Computed values

## MgDy2Ge2 (space group #127)
r2SCAN results
conventional cell volume (Z = 2): 221.1 Å³

## La3O4Br (space group #123)
MACE-MPA-0 (machine-learned potential) results
conventional cell volume (Z = 1): 162.5 Å³

## BaSeF6 (space group #166)
r2SCAN results
conventional cell volume (hexagonal axes, 24 atoms): 371.5 Å³

## Ag4AsPS6 (space group #8)
r2SCAN results
conventional cell volume (Z = 2): 521.3 Å³